{"compound": "ludwigite-type Ni2AlO5B", "method": "r2SCAN+U", "formation energy from the elements [eV atom⁻¹]": -2.3}